Cd2Zn3O5 (Cm) / BEEF-vdW / conventional cell volume: 285.6 Å³ / number of atoms in the cell: 20
Ta4C3SCl (R3m) / PBEsol / conventional cell volume (hexagonal axes, Z = 3): 369.6 Å³
orthorhombic HfNb2TaC4 (Pmmm, orthorhombic) / r2SCAN+D3(BJ)-ATM / conventional cell volume (8 atoms): 91.35 Å³ / volume per atom: 11.42 Å³
D0a TaNi3 / EAM (force field) / conventional cell volume (Z = 2): 95.44 Å³
Rb3OCl (R-3c) / r2SCAN / conventional cell volume (hexagonal axes): 941.4 Å³ / number of formula units Z: 6
monoclinic Sc8YGaN10 (P2/m, monoclinic) / PBEsol / conventional cell volume (20 atoms): 227.5 Å³ / volume per atom: 11.37 Å³
tetragonal CaLa2Pd3 (P4/mmm, tetragonal) / HSE06 / conventional cell volume (Z = 1): 145.2 Å³ / volume per atom: 24.20 Å³
Ta12Mn12C5 (Imm2) / r2SCAN / conventional cell volume: 796.9 Å³ / number of formula units Z: 2
tetragonal Zn2PtO4 (P4_122, tetragonal) / r2SCAN / conventional cell volume (Z = 4): 312.5 Å³
tetragonal Rb2Mg2SbAs (P4mm, tetragonal) / r2SCAN / conventional cell volume: 188.4 Å³ / number of formula units Z: 1
monoclinic Mg5ZnO6 (C2/m, monoclinic) / rigid-ion Morse (force field) / conventional cell volume (Z = 2): 226.7 Å³
monoclinic KNaHfTe3 (C2/m, monoclinic) / r2SCAN+rVV10 / conventional cell volume: 763.9 Å³ / number of formula units Z: 4 / volume per atom: 31.83 Å³